First-principles data

Q: What does r2SCAN+rVV10 give for monoclinic Li2LaNpTe4 (P2/m)?
A: The net spin moment is 0.00 Bohr magnetons per atom.

Q: What does PBEsol give for tetragonal Co8SiGe (P4/m)?
A: The net spin moment is 0.89 Bohr magnetons per atom.

Task: estimate the r2SCAN+U result for geikielite (MgTiO3) (R-3).
Answer: net spin moment 0.00 Bohr magnetons per atom

Q: What does r2SCAN+U give for monoclinic Mg6Mo2O9 (C2/m)?
A: The net spin moment is 0.00 Bohr magnetons per atom.

Q: What does r²SCAN give for cubic Cu6ScO8I (Fm-3m)?
A: The net spin moment is 0.25 Bohr magnetons per atom.

Q: What does HSE06 give for monoclinic BaCuAuF6 (C2)?
A: The net spin moment is 0.00 Bohr magnetons per atom.

Task: estimate the r²SCAN result for monoclinic Nb15MoO41 (C2).
Answer: net spin moment 0.02 Bohr magnetons per atom

Task: estimate the r2SCAN+rVV10 result for graphite (carbon) (P63/mmc).
Answer: net spin moment 0.00 Bohr magnetons per atom

Q: What does r²SCAN give for tetragonal La5Zn2Ge (I4/mcm)?
A: The net spin moment is 0.08 Bohr magnetons per atom.

Q: What does r2SCAN+rVV10 give for monoclinic NdPd3H4 (C2) (remark: 4f moments left out)?
A: The net spin moment is 0.00 Bohr magnetons per atom.

Q: What does r²SCAN give for tetragonal Ca3RuInP4 (P-4m2)?
A: The net spin moment is 0.00 Bohr magnetons per atom.

Q: What does r2SCAN+rVV10 give for monoclinic Ga2Sn2O3 (P2/m)?
A: The net spin moment is 0.00 Bohr magnetons per atom.

Task: estimate the PBEsol result for rhombohedral BiY2FeO6 (R3) (remark: not the ground state).
Answer: net spin moment 0.50 Bohr magnetons per atom

Task: estimate the r²SCAN result for cubic Nb15MoCo16Sn16 (I-43m).
Answer: net spin moment 0.00 Bohr magnetons per atom

Q: What does r2SCAN+rVV10 give for Na2YO2 (P-3m1)?
A: The net spin moment is 0.00 Bohr magnetons per atom.

Task: estimate the r2SCAN0 result for trigonal Li2Ca2NdLuF12 (P3) (remark: 4f moments left out).
Answer: net spin moment 0.00 Bohr magnetons per atom